Simulation summary

K3 Na1 O14 Zn12 (Pm) was studied in r²SCAN+rVV10, where its unit-cell volume equals 381.0 Å³, its number of atoms in the cell equals 30 and its volume per atom equals 12.70 Å³.

Within r²SCAN, Cu1 Ga2 Sc3 (P4/mmm) is found to have a unit-cell volume of 108.7 Å³ and a number of formula units Z of 1.

Within MACE-MPA-0 (machine-learned potential), CaBiAsO6 (P312) is found to have a unit-cell volume of 122.6 Å³, a number of formula units Z of 1 and a volume per atom of 13.62 Å³.

Ga1 Ge1 Mn6 (P-6m2) was studied in r²SCAN, where its unit-cell volume equals 110.6 Å³, its number of formula units Z equals 1 and its volume per atom equals 13.82 Å³.

Cl4 Rb2 Zn1 (I4/mmm) was studied in PET-MAD-S 1.6 (machine-learned potential), where its unit-cell volume equals 396.0 Å³, its number of atoms in the cell equals 14 and its volume per atom equals 28.29 Å³.

Au2 Cu1 Zn1 (I-4m2) was studied in HSEsol, where its unit-cell volume (Z = 2) equals 119.0 Å³.

ScC3O6H3 (R3m) was studied in r²SCAN, where its unit-cell volume (hexagonal axes) equals 334.9 Å³ and its number of formula units Z equals 3.

D024 TiPd3 (P63/mmc) was studied in LAK, where its unit-cell volume equals 250.6 Å³ and its number of atoms in the cell equals 16.

Al1 La1 O3 (Cmcm) was studied in GGA-PBEsol, where its unit-cell volume (60 atoms) equals 871.1 Å³.

Within GGA-PBEsol, YSc2In3N6 (P-3m1) is found to have a unit-cell volume (Z = 1) of 148.4 Å³.

Rb4SnP2 (R-3m) was studied in SevenNet-0 (machine-learned potential), where its unit-cell volume (hexagonal axes) equals 871.7 Å³, its number of atoms in the cell equals 21 and its volume per atom equals 41.51 Å³.

Within MACE-MPA-0 (machine-learned potential), Li1 Pd1 (P-6m2) is found to have a unit-cell volume of 28.85 Å³ and a number of atoms in the cell of 2.

Within r²SCAN+rVV10, K3 S8 Ti1 Y3 (R-3m) is found to have a unit-cell volume (hexagonal axes, Z = 3) of 1168 Å³ and a volume per atom of 25.95 Å³.

Within r²SCAN, Ru1 Ti2 W1 (P4/mmm) is found to have a unit-cell volume of 60.52 Å³, a number of atoms in the cell of 4 and a volume per atom of 15.13 Å³.

Within r²SCAN, C2 Lu1 O4 Ti4 (P2/m) is found to have a unit-cell volume of 123.0 Å³ and a number of formula units Z of 1.

K1 La1 O6 Ru2 (Amm2) was studied in GGA-PBE, where its unit-cell volume (20 atoms) equals 250.3 Å³.